First-principles data

formula & space group & method & width of the hyperbolic frequency range [eV] & average interband contribution to Im(ε) in the 800–2500 nm range \\
\hline
Sr-Au-In compound SrAu$_{2}$In & P6$_{3}$/mmc & r²SCAN & 0.00 & 26 \\
Ba-Cu compound BaCu$_{2}$ & P6/mmm & r²SCAN & 0.00 & 23 \\